Simulation summary

Mn2GdSi2 in I4/mmm / optPBE-vdW / cell volume V (10 atoms): 159.6 Å³
barium pernitride in P3121 / r²SCAN / cell volume V: 167.0 Å³ / number of atoms in the cell: 9
MoTaKO6 in P3 / r²SCAN / cell volume V: 140.1 Å³ / number of formula units Z: 1 / volume per atom: 15.57 Å³
KEuHfWO6 in F-43m / GGA-PBEsol / cell volume V (Z = 4): 516.2 Å³
BiMg2Br in R3m / PBE+D3(BJ) / cell volume V (hexagonal axes): 388.8 Å³ / number of atoms in the cell: 12
InAgI2 in I4/mcm / r²SCAN / cell volume V (16 atoms): 542.6 Å³ / volume per atom: 33.91 Å³
Ta4Ni3 in P6/mmm / GGA-PBEsol / cell volume V (Z = 1): 100.4 Å³
Ba7PbO16 in I4/mmm / HSE06 / cell volume V (48 atoms): 786.7 Å³ / volume per atom: 16.39 Å³
spinel Sc2ZnO4 / GGA-PBEsol / cell volume V: 661.0 Å³ / number of atoms in the cell: 56
CaLaTiO4 in Aem2 / r²SCAN+U / cell volume V: 378.0 Å³ / number of formula units Z: 4
IrCo3La2 in R-3m / GGA-PBEsol / cell volume V (hexagonal axes, 18 atoms): 290.0 Å³
rock-salt lead telluride / GGA-PBE / cell volume V (8 atoms): 282.5 Å³
BaSeS3 in P21/m / PET-OMat-S (machine-learned potential) / cell volume V: 289.5 Å³ / number of formula units Z: 2
In6Mn3Zr in Pm / PET-OMat-S (machine-learned potential) / cell volume V (Z = 1): 204.2 Å³
Sr3Ta2TiO9 in P-3m1 / HSE06 / cell volume V (15 atoms): 190.2 Å³
In3Zn4Ba2Ge in P-4m2 / r²SCAN / cell volume V (10 atoms): 247.1 Å³